P-type conduction in SrGaSbO (P63mc) was studied in HSE06+SOC, where its S at carrier concentration 1e+18 cm⁻³ and T = 300 K equals 373 μV K⁻¹, its S at carrier concentration 1e+19 cm⁻³ and T = 300 K equals 189 μV K⁻¹ and its S at carrier concentration 1e+20 cm⁻³ and T = 300 K equals 62 μV K⁻¹. P-type conduction in rhombohedral neodymium oxyfluoride was studied in r2SCAN+SOC, where its S at carrier concentration 1e+18 cm⁻³ and T = 300 K equals 713 μV K⁻¹, its S at carrier concentration 1e+19 cm⁻³ and T = 300 K equals 515 μV K⁻¹, its S at carrier concentration 1e+20 cm⁻³ and T = 300 K equals 316 μV K⁻¹ and its S at carrier concentration 1e+21 cm⁻³ and T = 300 K equals 122 μV K⁻¹.